Simulation summary

ScAlO3 perovskite (Pnma) / an optimally tuned hybrid / calculated band gap 7.6 eV
SrCaMgSbAs (Cmc21) / r2SCAN+rVV10 / quadrupole coupling size (Ca) 1.15 MHz / highest NQR line (Ca) 0.235 MHz / field gradient Vzz (Mg) -0.92 ×10²¹ V/m² / field gradient's asymmetry (Mg) 0.74 / quadrupole coupling size (Mg) 4.43 MHz / highest NQR line (Mg) 1.22 MHz
LaBSe3 (Pna21) / r²SCAN / electronic permittivity 6.93 / ionic permittivity 8.97 / refractive index 2.63 / birefringence 0.127 / reflectance below the gap 0.202 / electronic polarisability 19.3 Å³ per formula unit
V6Mo5Rh (Immm) / r²SCAN / absorption of a small sphere in water (400 to 700 nm) 9.7 μm²/μm³ / absorption of a small sphere in water (700 to 1350 nm) 3.3 μm²/μm³
KAlSeTe (I212121), +1.2% uniaxial strain along [010] / PBEsol+D3(BJ) (remark: doubtful: it relaxed to a cell whose proportions differ from the given one's by over 8%) / calculated band gap 2.3 eV
cubic SiC2N4(111)/hexagonal MoS2(0001) interface / r2SCAN+rVV10 / shortest distance across 2.33 Å
GaBF4 (I-42m) / HSE / calculated band gap 6.0 eV
Rb2PuI2Br4 (C2/m) / r2SCAN+rVV10 / sizes of spin moments (with spin-orbit coupling, Pu) 3.86 μB
Sr3NpO6 (R-3) / r²SCAN / electron density of states mass 26 m_e / effective density of conduction states at 300 K 3.2e+21 per cm³ / distance to the next conduction band of its spin 0.00 eV / distance to the conduction bottom of the other spin 0.01 eV / hole density of states mass 29 m_e / effective density of valence states at 300 K 3.9e+21 per cm³
C8H9N3 (P21/c) / r2SCAN+rVV10 / electron mass (along b) 2.5 m_e / electron mass (along a) 2.7 m_e
Ba2TaVO6 (I4/mmm) / r2SCAN+U / sizes of spin moments (with spin-orbit coupling, V) 1.51 μB
Pt2In3 (P-3m1) / vdW-DF-cx / energy of formation -0.5 eV per atom
PtGaTaO6 (P42nm) / r²SCAN / refractive indices for light polarised (across c) 2.399 / refractive indices for light polarised (along c) 2.581
Tl2Cd3Cl8 (C2/m) / r2SCAN+rVV10 / hole mass (at 8° from a) 1.1 m_e / hole mass (along b) 2.1 m_e / hole mass (at 8° from the normal to the ab plane) 4.2 m_e
pyrochlore iridate Nd2Ir2O7 / r²SCAN / density 9.28 g/cm³
C16H24Cl6N2Pt (P-1) / r2SCAN+rVV10 / volume 11 Å³ per atom
YIrO4 (P21/c) / r²SCAN / calculated band gap 0.2 eV
Ti2MnCo3 (P-3m1) / r²SCAN / volume 13 Å³ per atom
Nb4FeP (P4/nbm) / r²SCAN / volume 16 Å³ per atom
MgLa2CoC (P4/mmm), at 6 GPa / GGA-PBEsol / density of states within about 0.2 eV of the Fermi level 0.699 states/eV per atom
K2La2IrO7 (R-3c) / r2SCAN shifted to the HSE06 gap / calculated onset above band gap 0.09 eV / onset of direct absorption at 10 per μm 2.41 eV / direct absorption at 589 nm 0.00 per μm / efficiency of an ideal solar cell 0.5 μm thick by direct absorption 16.2 %
TlBiSe2 (R-3m) / r2SCAN+rVV10 / net moment 0.0 μB per atom
CaMgCd2Te4 (I-4) / r²SCAN / net moment 0.0 μB per atom
Rb6OsF12 (R-3), 189Os Mössbauer spectrum / r²SCAN / isomer shift against a source of ¹⁸⁹Ir (Os) 0.22 mm/s